Calculations on NaScMg2Hf2 (P-6m2) with r2SCAN+rVV10 yield a ΔE_f of 0.13 eV per atom.

With r2SCAN with HSE06 band edges, we obtain for the point defect Si_Al in ordered Ga₀.₂₅Al₀.₇₅As (#215) (growth conditions most conducive to defect formation) a defect formation energy at mid-gap of 0.27 eV.